Calculated properties

| Crystal | Space group | Case | Theory | Lowest direct QP gap from one-shot GW starting from r2SCAN [eV] | Eg,dir − Eg (G0W0 on r2SCAN) [eV] |
|---|---|---|---|---|---|
| GaMgAgSe3 | #20 | start: r²SCAN | G0W0 from r2SCAN | 2.34 | 0.00 |